First-principles data

LiAc$_{2}$SbO$_{6}$ (C2/m, monoclinic) / r²SCAN / antimony electric field gradient (V$_{zz}$) -0.75 ×10²¹ V/m² / electric field gradient asymmetry η at the antimony nucleus 0.45 / magnitude of e²qQ/h at the Sb site 9.91 MHz / highest NQR transition frequency for Sb 2.87 MHz
Cs3RbV2O7 (C2/m) / r²SCAN / rubidium electric field gradient (V$_{zz}$) 6.21 ×10²¹ V/m² / electric field gradient asymmetry η at the rubidium nucleus 0.35 / magnitude of e²qQ/h at the Rb site 20.0 MHz / highest NQR transition frequency for Rb 10.2 MHz / vanadium electric field gradient (V$_{zz}$) 3.66 ×10²¹ V/m² / electric field gradient asymmetry η at the vanadium nucleus 0.31
W$_{2}$NiIr (Pmmm, orthorhombic) / r²SCAN / tungsten electric field gradient (V$_{zz}$) 7.66 ×10²¹ V/m² / nickel electric field gradient (V$_{zz}$) 2.10 ×10²¹ V/m² / electric field gradient asymmetry η at the nickel nucleus 0.68 / magnitude of e²qQ/h at the Ni site 8.24 MHz / highest NQR transition frequency for Ni 4.43 MHz
Sr$_{5}$In$_{5}$Si (P$\bar{6}$m2, hexagonal) / r²SCAN / silicon electric field gradient (V$_{zz}$) -0.83 ×10²¹ V/m² / electric field gradient asymmetry η at the silicon nucleus 0.00
TlBi3V2O10 (P1) / r²SCAN / thallium electric field gradient (V$_{zz}$) 6.33 ×10²¹ V/m² / electric field gradient asymmetry η at the thallium nucleus 0.70
Pa2PI2 (P-3m1) / r²SCAN+rVV10 / phosphorus electric field gradient (V$_{zz}$) 1.03 ×10²¹ V/m² / electric field gradient asymmetry η at the phosphorus nucleus 0.00 / iodine electric field gradient (V$_{zz}$) 3.03 ×10²¹ V/m² / electric field gradient asymmetry η at the iodine nucleus 0.00 / magnitude of e²qQ/h at the I site 50.4 MHz / highest NQR transition frequency for I 15.1 MHz
NiFe5(PO4)6 (P1) / r²SCAN+U / nickel electric field gradient (V$_{zz}$) -7.20 ×10²¹ V/m² / electric field gradient asymmetry η at the nickel nucleus 0.33 / magnitude of e²qQ/h at the Ni site 28.2 MHz / highest NQR transition frequency for Ni 14.4 MHz
MgAg$_{5}$Ga (P4/mmm, tetragonal) / r²SCAN / magnesium electric field gradient (V$_{zz}$) 0.29 ×10²¹ V/m² / electric field gradient asymmetry η at the magnesium nucleus 0.00 / magnitude of e²qQ/h at the Mg site 1.38 MHz / highest NQR transition frequency for Mg 0.414 MHz / gallium electric field gradient (V$_{zz}$) 2.41 ×10²¹ V/m² / electric field gradient asymmetry η at the gallium nucleus 0.00